Task: estimate the r²SCAN result for Am2 C1 Cl2 N2 (C2/m).
Answer: cell volume (Z = 2) 285.5 Å³

Q: What does r²SCAN give for Ge2 N4 Zr1 (Pnma)?
A: The cell volume is 371.8 Å³ and the number of atoms in the cell is 28.

Q: What does r2SCAN+D3(BJ) give for C20H12F2N4O4 (Cc)?
A: The cell volume (168 atoms) is 1617 Å³.

Q: What does r²SCAN give for La2 Ni3 Pd1 Sb4 (P4̄m2)?
A: The cell volume (10 atoms) is 208.8 Å³ and the volume per atom is 20.88 Å³.

Q: What does MACE-MPA-0 (machine-learned potential) give for Hf1 Mo1 N2 (P6̄m2)?
A: The cell volume is 49.72 Å³, the number of formula units Z is 1 and the volume per atom is 12.43 Å³.

Task: estimate the r²SCAN result for Co1 Nb4 Ta4 (I4/mmm).
Answer: cell volume (Z = 2) 308.8 Å³ and volume per atom 17.15 Å³

Task: estimate the SevenNet-l3i5 (machine-learned potential) result for F2 S2 Sr2 Zn1 (P4̄m2).
Answer: cell volume (7 atoms) 137.0 Å³ and volume per atom 19.57 Å³

Task: estimate the PBE result for Cu5 S3 Se2 (R3m).
Answer: cell volume (hexagonal axes) 567.8 Å³ and number of formula units Z 3

Q: What does r2SCAN+rVV10 give for ordered ZnTe₀.₈S₀.₂ (Imm2)?
A: The cell volume (20 atoms) is 523.2 Å³.

Task: estimate the r2SCAN-L result for TaO (Fm-3m).
Answer: cell volume (8 atoms) 90.49 Å³ and volume per atom 11.31 Å³

Q: What does PBEsol give for CsCl-type CaHg?
A: The cell volume (2 atoms) is 51.41 Å³ and the volume per atom is 25.70 Å³.

Task: estimate the PET-MAD-S 1.6 (machine-learned potential) result for C1 Ge5 Si2 (Cmm2).
Answer: cell volume 300.6 Å³ and number of atoms in the cell 16